DFT results

Formula & Space group & Case & Method & Result \\
\hline
Al$_{2}$Cu$_{2}$STe$_{3}$ & C2, monoclinic & absolute temperature 300 K & r²SCAN+rVV10 & median mean free path Λ of thermal energy carriers 180 nm; median group velocity v$_{g}$ of the heat carriers 2.2 km s⁻¹; median τ of heat-carrying phonons 75 ps \\
Cm$_{2}$SeCl$_{4}$ & C2/c, monoclinic & - & HSE06 hybrid DFT & computed E$_{gap}$ 4.17 eV \\
AlGaN$_{2}$Sc$_{4}$(11$\bar{2}$0) & P$\bar{6}$m2, hexagonal & 8.0 Å thick & DFT-LDA & WF 2.85 eV \\
Br$_{6}$LiPaRb & P$\bar{3}$1c, trigonal & - & r²SCAN+rVV10 & net magnetization 0.11 μ_B/atom \\